1. Ni: SCAN volume of the unit cell (4 atoms) 41.37 Å³
2. GaPd2Y3 in P4/mmm: HISS volume of the unit cell (Z = 1) 132.7 Å³, volume per atom 22.11 Å³
3. Ru2ScZr in P4/mmm: LDA volume of the unit cell 64.05 Å³, number of formula units Z 1, volume per atom 16.01 Å³
4. Co4CsCu3Mn2O12 in C2/m: r2SCAN+U volume of the unit cell 1068 Å³, number of atoms in the cell 88